DFT results

Within r2SCAN+rVV10, Sc(NH3)Cl3 (space group P-1) is found to have a vibrational entropy at 50 K of 23.2 J/(mol K), a vibrational entropy at 100 K of 63.2 J/(mol K), a vibrational entropy at 200 K of 132.0 J/(mol K), a vibrational entropy at 298 K of 181.6 J/(mol K), a vibrational entropy at 600 K of 281.6 J/(mol K) and a vibrational entropy at 1000 K of 364.0 J/(mol K).
Within r2SCAN, Co$_{21}$In$_2$B$_6$ (space group No. 225) is found to have an E$_{hull}$ of 60 meV atom⁻¹, a cohesive energy of the solid of 4.93 eV atom⁻¹, a N(E$_F$) of 0.85 per eV per atom, a γ$_{band}$ of 58.0 mJ/(mol K²) and a mass per unit volume of 8.70 g cm⁻³.
suolunite (Ca$_2$Si$_2$O$_5$(OH)$_2$·H$_2$O) (space group No. 43) was studied in r2SCAN, where its constant-volume heat capacity at 50 K equals 29 J/(mol K), its constant-volume heat capacity at 100 K equals 91 J/(mol K), its constant-volume heat capacity at 200 K equals 176 J/(mol K), its constant-volume heat capacity at 298 K equals 227 J/(mol K), its constant-volume heat capacity at 600 K equals 309 J/(mol K) and its constant-volume heat capacity at 1000 K equals 349 J/(mol K).
Within r2SCAN, ScCu$_5$Ga$_2$ (space group No. 123) is found to have an E$_{hull}$ of 77 meV atom⁻¹, a cohesive energy of the solid of 3.84 eV atom⁻¹, a N(E$_F$) of 0.27 per eV per atom, a γ$_{band}$ of 5.12 mJ/(mol K²) and a mass per unit volume of 7.76 g cm⁻³.
InGaAl2O6 (space group No. 15) was studied in r2SCAN, harmonic, where its first phonon band gap edge ratio from r2SCAN (upper/lower, 1 when there is no gap) equals 1.04, its ZPVE (r²SCAN) equals 79.2 meV atom⁻¹ and its vibrational entropy S$_{vib}$ at 298 K (r2SCAN) equals 163 J/(mol K).
Sr$_2$Bi (space group No. 139) was studied in r2SCAN+rVV10, where its constant-volume heat capacity at 50 K equals 48.0 J/(mol K), its constant-volume heat capacity at 100 K equals 66.0 J/(mol K), its constant-volume heat capacity at 200 K equals 72.3 J/(mol K), its constant-volume heat capacity at 298 K equals 73.8 J/(mol K), its constant-volume heat capacity at 600 K equals 74.7 J/(mol K) and its constant-volume heat capacity at 1000 K equals 74.7 J/(mol K).
Within r2SCAN, Sc$_2$ReB$_6$ (space group No. 55) is found to have an E$_{hull}$ of 0.0 meV atom⁻¹, a cohesive energy of the solid of 6.65 eV atom⁻¹, a N(E$_F$) of 0.21 per eV per atom, a γ$_{band}$ of 4.50 mJ/(mol K²), a mass per unit volume of 6.49 g cm⁻³ and an E$_{form}$ (SOC) of -0.778 eV atom⁻¹.
Within r2SCAN+U, LaFeTeO6 (space group P-31c) is found to have a constant-volume heat capacity at 50 K of 28.8 J/(mol K), a constant-volume heat capacity at 100 K of 70.2 J/(mol K), a constant-volume heat capacity at 200 K of 133.2 J/(mol K), a constant-volume heat capacity at 298 K of 170.1 J/(mol K), a constant-volume heat capacity at 600 K of 207.9 J/(mol K) and a constant-volume heat capacity at 1000 K of 217.8 J/(mol K).
La2Ni3Al9 (space group C2/c) was studied in r2SCAN, where its E$_{hull}$ equals 90 meV atom⁻¹, its cohesive energy of the solid equals 4.39 eV atom⁻¹, its N(E$_F$) equals 0.41 per eV per atom, its γ$_{band}$ equals 13.4 mJ/(mol K²) and its mass per unit volume equals 4.92 g cm⁻³.
Within r2SCAN+rVV10, AgSn$_2$Bi (space group No. 166) is found to have an E$_{hull}$ of 157 meV atom⁻¹, a cohesive energy of the solid of 3.01 eV atom⁻¹, a N(E$_F$) of 0.47 per eV per atom, a γ$_{band}$ of 4.40 mJ/(mol K²), a mass per unit volume of 8.87 g cm⁻³ and an E$_{form}$ (SOC) of 0.163 eV atom⁻¹.
Within r2SCAN, TiWB2 (space group Amm2) is found to have an E$_{hull}$ of 11 meV atom⁻¹, a cohesive energy of the solid of 7.08 eV atom⁻¹, a N(E$_F$) of 0.18 per eV per atom, a γ$_{band}$ of 1.72 mJ/(mol K²), a mass per unit volume of 10.27 g cm⁻³ and an E$_{form}$ (SOC) of -0.813 eV atom⁻¹.
BaTi6O13 (space group P-1) was studied in r2SCAN, where its constant-volume heat capacity at 50 K equals 44 J/(mol K), its constant-volume heat capacity at 100 K equals 134 J/(mol K), its constant-volume heat capacity at 200 K equals 288 J/(mol K), its constant-volume heat capacity at 298 K equals 372 J/(mol K), its constant-volume heat capacity at 600 K equals 460 J/(mol K) and its constant-volume heat capacity at 1000 K equals 484 J/(mol K).
Within r2SCAN, olivine Mn$_2$GeS$_4$ is found to have a constant-volume heat capacity at 50 K of 40.6 J/(mol K), a constant-volume heat capacity at 100 K of 94.5 J/(mol K), a constant-volume heat capacity at 200 K of 142.8 J/(mol K), a constant-volume heat capacity at 298 K of 158.2 J/(mol K), a constant-volume heat capacity at 600 K of 170.1 J/(mol K) and a constant-volume heat capacity at 1000 K of 172.9 J/(mol K).
Within PBEsol+DMFT, V$_5$Ge (space group No. 189) is found to have a Sommerfeld constant of 19.374 mJ/(mol K²).
CoNiPd$_2$ (space group No. 187) was studied in PBEsol+DMFT, where its Sommerfeld constant equals 114.20 mJ/(mol K²).
Within r2SCAN+rVV10, Pd$_2$CrSe$_6$ (space group No. 12) is found to have an E$_{hull}$ of 44 meV atom⁻¹, a cohesive energy of the solid of 3.61 eV atom⁻¹, a N(E$_F$) of 0.27 per eV per atom, a γ$_{band}$ of 5.67 mJ/(mol K²) and a mass per unit volume of 6.34 g cm⁻³.